DFT results

monoclinic Rb3La2YSe6 (C2/m, No. 12) by r2SCAN+rVV10 => EFG V_zz (La) 4.73 ×10²¹ V/m², η of the EFG at La 0.01, abs(C_Q) for La 23.6 MHz, highest La NQR frequency 5.05 MHz, EFG V_zz (Y) 1.08 ×10²¹ V/m², η of the EFG at Y 0.05
trigonal NaLi2AcAs2 (P-3m1, No. 164) by r2SCAN => EFG V_zz (Na) -0.037 ×10²¹ V/m², η of the EFG at Na 0.00, abs(C_Q) for Na 0.092 MHz, highest Na NQR frequency 0.046 MHz, EFG V_zz (Li) 0.029 ×10²¹ V/m², η of the EFG at Li 0.00
monoclinic Au4Sn2Bi3 (C2/m, No. 12) by r2SCAN+rVV10 => EFG V_zz (Sn) -6.98 ×10²¹ V/m², η of the EFG at Sn 0.69
FeIn2Te4 (I-42m) by r2SCAN+rVV10 => EFG V_zz (Fe) 15.1 ×10²¹ V/m², η of the EFG at Fe 0.01, EFG V_zz (In) -1.85 ×10²¹ V/m², η of the EFG at In 0.02, abs(C_Q) for In 34.6 MHz, highest In NQR frequency 5.77 MHz
orthorhombic SrPu2S4 (Cmcm, No. 63) by r2SCAN+rVV10 => EFG V_zz (Sr) 5.60 ×10²¹ V/m², η of the EFG at Sr 0.34, abs(C_Q) for Sr 41.3 MHz, highest Sr NQR frequency 6.81 MHz
orthorhombic Ag5Ge (Cmmm, No. 65) by r2SCAN => EFG V_zz (Ge) 1.42 ×10²¹ V/m², η of the EFG at Ge 0.33, abs(C_Q) for Ge 6.72 MHz, highest Ge NQR frequency 1.11 MHz
orthorhombic ZrPt4 (Imma, No. 74) by r2SCAN => EFG V_zz (Zr) 2.61 ×10²¹ V/m², η of the EFG at Zr 0.23, abs(C_Q) for Zr 11.1 MHz, highest Zr NQR frequency 3.29 MHz
K4Np3VTe8 (R-3m) by r2SCAN+rVV10 => EFG V_zz (V) -1.15 ×10²¹ V/m², η of the EFG at V 0.00, abs(C_Q) for V 1.44 MHz, highest V NQR frequency 0.309 MHz